Calculated properties

Q: What does r2SCAN give for Ti2PdP2 (P63/mmc)?
A: The E_above_hull is 172 meV per atom, the cohesive energy E_c is 5.00 eV atom⁻¹, the Fermi-level density of states is 0.30 per eV per atom, the bare electronic specific heat coefficient γ is 3.55 mJ/(mol K²) and the ρ is 5.69 g cm⁻³.

Task: estimate the r2SCAN result for Ca2Rh5AlP2 (P4/mbm).
Answer: E_above_hull 75 meV per atom, cohesive energy E_c 5.07 eV atom⁻¹, Fermi-level density of states 0.25 per eV per atom, bare electronic specific heat coefficient γ 6.0 mJ/(mol K²) and ρ 7.26 g cm⁻³

Q: What does r2SCAN give for Sr2Cu2Al (C2/c)?
A: The E_above_hull is 70 meV per atom, the cohesive energy E_c is 3.13 eV atom⁻¹, the Fermi-level density of states is 0.59 per eV per atom, the bare electronic specific heat coefficient γ is 6.90 mJ/(mol K²) and the ρ is 4.39 g cm⁻³.

Q: What does r2SCAN give for Mn5Al (C2/m)?
A: The E_above_hull is 8 meV per atom, the cohesive energy E_c is 3.40 eV atom⁻¹, the Fermi-level density of states is 0.52 per eV per atom, the bare electronic specific heat coefficient γ is 7.38 mJ/(mol K²) and the ρ is 5.80 g cm⁻³.

Q: What does r2SCAN give for Nb2VRu (P4/mmm)?
A: The E_above_hull is 25 meV per atom, the cohesive energy E_c is 6.21 eV atom⁻¹, the Fermi-level density of states is 0.56 per eV per atom, the bare electronic specific heat coefficient γ is 5.24 mJ/(mol K²) and the ρ is 8.96 g cm⁻³.

Q: What does r2SCAN give for BaLaIn (P4/nmm)?
A: The E_above_hull is 21 meV per atom, the cohesive energy E_c is 3.25 eV atom⁻¹, the Fermi-level density of states is 0.51 per eV per atom, the bare electronic specific heat coefficient γ is 3.57 mJ/(mol K²) and the ρ is 5.25 g cm⁻³.

Task: estimate the r2SCAN result for CaLa2YCo (P4/mmm).
Answer: E_above_hull 73 meV per atom, cohesive energy E_c 3.73 eV atom⁻¹, Fermi-level density of states 1.24 per eV per atom, bare electronic specific heat coefficient γ 14.65 mJ/(mol K²) and ρ 4.68 g cm⁻³

Task: estimate the r2SCAN result for ThNi2 (P6/mmm).
Answer: E_above_hull 36 meV per atom, cohesive energy E_c 5.45 eV atom⁻¹, Fermi-level density of states 1.08 per eV per atom, bare electronic specific heat coefficient γ 7.62 mJ/(mol K²), ρ 10.68 g cm⁻³ and E_form (SOC) -0.391 eV atom⁻¹

Q: What does r2SCAN give for Sc4Mg2Hf (Cmmm)?
A: The E_above_hull is 108 meV per atom, the cohesive energy E_c is 3.62 eV atom⁻¹, the Fermi-level density of states is 0.85 per eV per atom, the bare electronic specific heat coefficient γ is 14.00 mJ/(mol K²), the ρ is 3.97 g cm⁻³ and the E_form (SOC) is 0.081 eV atom⁻¹.

Task: estimate the r²SCAN+rVV10 result for CsTi5Te8 (C2/m).
Answer: E_above_hull 5 meV per atom, cohesive energy E_c 4.20 eV atom⁻¹, Fermi-level density of states 0.38 per eV per atom, bare electronic specific heat coefficient γ 12.5 mJ/(mol K²), ρ 6.00 g cm⁻³ and E_form (SOC) -0.946 eV atom⁻¹

Task: estimate the r²SCAN+rVV10 result for Ba8PdBi5 (I-4).
Answer: E_above_hull 61 meV per atom, cohesive energy E_c 3.56 eV atom⁻¹, Fermi-level density of states 0.77 per eV per atom, bare electronic specific heat coefficient γ 25.5 mJ/(mol K²), ρ 6.49 g cm⁻³ and E_form (SOC) -1.070 eV atom⁻¹

Task: estimate the r2SCAN result for LaScIr4 (F-43m).
Answer: E_above_hull 89 meV per atom, cohesive energy E_c 6.80 eV atom⁻¹, Fermi-level density of states 0.47 per eV per atom, bare electronic specific heat coefficient γ 6.66 mJ/(mol K²), ρ 14.71 g cm⁻³ and E_form (SOC) -0.731 eV atom⁻¹